First-principles data

MS2 gives LiTi₂O₄ spinel (remark: the same as without the splitting, since it is a metal in MS2) a maximum phonon frequency at Γ with the non-analytical term correction of 638 cm⁻¹. PBE gives LiF in Fm-3m a maximum phonon frequency at Γ with the non-analytical term correction of 619 cm⁻¹ and a zone-centre longitudinal optic mode frequency of 619 cm⁻¹. In experiments on LiF (Fm-3m), the zone-centre LO phonon is 662 cm⁻¹ (cubic). revPBE+D3 predicts that ilmenite-type NiTiO₃ (remark: D3 may have made this false) has a maximum phonon frequency at Γ with the non-analytical term correction of 698 cm⁻¹.